First-principles data

* orthorhombic RbMgInO3 (rubidium magnesium indium oxide) (space group Cmcm): r2SCAN meta-GGA E_above_hull 69 meV/atom, cohesive energy 4.31 eV atom⁻¹, D_calc 5.13 g/cm3
* α-BiNbO4(010) on top of ferroelectric orthorhombic ZrO2(210): r2SCAN+rVV10 work of separation (WoS) 1.30 J m⁻², minimum distance across the interface d_min 2.05 Å, interfacial dipole energy -1.21 eV